DFT-HSE06 gives C₁₈H₁₃Br (space group P1̄, no. 2) a theoretical least direct gap of 4.13 eV and a theoretical band gap with spin-orbit coupling of 4.12 eV.
DFT-HSE06 gives luzonite-type In₀.₂₅Ga₀.₇₅P (space group P4̄3m, no. 215) a theoretical least direct gap of 2.05 eV and a theoretical band gap with spin-orbit coupling of 2.02 eV.
DFT-HSE06 gives ScGaO3 (space group Pm-3m) a theoretical least direct gap of 3.54 eV.
DFT-HSE06 gives palmierite-type O₈Pb₃V₂ a theoretical least direct gap of 4.35 eV, a theoretical band gap with spin-orbit coupling of 4.01 eV and a theoretical least direct gap with spin-orbit coupling of 4.06 eV.
DFT-HSE06 gives B₃CrO₉Sr₃ (space group R3̄, no. 148) a theoretical least direct gap of 4.90 eV.
r²SCAN+rVV10 predicts that Te₂Th (space group P3̄m1, no. 164) has a theoretical least direct gap of 1.96 eV and a theoretical band gap with spin-orbit coupling of 1.60 eV.
DFT-HSE06 gives F₁₀Tl₄V₃ (space group I4/mmm, no. 139) a theoretical least direct gap of 2.05 eV and a theoretical band gap with spin-orbit coupling of 1.83 eV.
DFT-HSE06 predicts that As₄Mg (space group P2₁/c, no. 14) has a theoretical least direct gap of 0.89 eV and a theoretical band gap with spin-orbit coupling of 0.67 eV.
DFT-HSE06 predicts that ordered Ba₀.₅Sr₀.₅S (space group P4/mmm, no. 123) has a theoretical least direct gap of 3.24 eV, a density of 3.94 g/cm³ and an energy above competing phases of 33 meV/atom.
DFT-HSE06 gives Cu₂GdO₂PrS₂ (space group P4mm, no. 99) (remark: 4f levels left out) a theoretical least direct gap of 2.79 eV.
DFT-HSE06 gives C₁₀H₁₈O₂ (space group P2₁, no. 4) a theoretical least direct gap of 5.47 eV and a theoretical band gap with spin-orbit coupling of 5.43 eV.
DFT-HSE06 predicts that S₂TiV (space group Pmma, no. 51) has a theoretical least direct gap of 0.89 eV.